Calculated properties

Crystal & Symmetry & Theory & Result \\
\hline
PdMn$_3$K$_2$O$_6$ & R-3m & PBE+U & volume of the conventional unit cell (hexagonal axes) 632.5 Å³; number of atoms in the cell 36; volume per atom 17.57 Å³ \\
BiAuK$_2$ & Cmcm & r2SCAN & volume of the unit cell 567.7 Å³; number of formula units Z 4 \\
pyrite-type SiAs$_2$ & - & r2SCAN & conventional cell volume 222.0 Å³; number of atoms in the cell 12 \\
Li2CaMgI6 & R3 & vdW-DF & cell volume V (hexagonal axes, 30 atoms) 1083 Å³ \\
Ag$_7$Cu$_2$ & P-31m & PBEsol & volume of the conventional unit cell (9 atoms) 140.2 Å³ \\
eta-Ni$_3$Ti & - & B3LYP & unit cell volume 188.0 Å³; number of formula units Z 4 \\
scheelite-type MoBaO$_4$ & - & r2SCAN & cell volume V (Z = 4) 401.9 Å³ \\
LaAsO$_3$ & P2$_1$/m & r²SCAN+rVV10 & unit-cell volume 140.0 Å³; number of atoms in the cell 10; volume per atom 14.00 Å³ \\